Simulation summary

zinc-blende ZnTe(100) deposited on cubic InAs(100), fit 3 / HSE / valence band offset (film relative to the substrate): 0.18 eV
HfGeCl6 (P-31c) / r2SCAN+rVV10 / shear modulus: 7.7 GPa / modulus of elasticity in tension: 19.9 GPa / Poisson's ratio σ: 0.29 / theoretical density: 3.60 g/cm³ / bulk modulus of elasticity: 14.9 GPa / universal anisotropy index A^U: 0.94